Simulation summary

r2SCAN meta-GGA predicts that Ge2O (space group #164) has a lowest ω_opt(Γ) (< 0 if imaginary) of -263.9 cm^-1.